Calculated properties

Co₂Zr₂Y (space group No. 139) was studied in r²SCAN, where its electric field gradient Vzz at Co equals -0.19 ×10²¹ V/m², its quadrupole asymmetry parameter for cobalt equals 0.00, its magnitude of e²qQ/h at the Co site equals 1.92 MHz and its highest-frequency Co NQR line equals 0.412 MHz.
Ga₄Nb₂Y (space group No. 139) was studied in r²SCAN, where its electric field gradient Vzz at Y equals 6.85 ×10²¹ V/m², its quadrupole asymmetry parameter for yttrium equals 0.00, its electric field gradient Vzz at Nb equals -9.17 ×10²¹ V/m², its quadrupole asymmetry parameter for niobium equals 0.00, its magnitude of e²qQ/h at the Nb site equals 71.0 MHz and its highest-frequency Nb NQR line equals 11.8 MHz.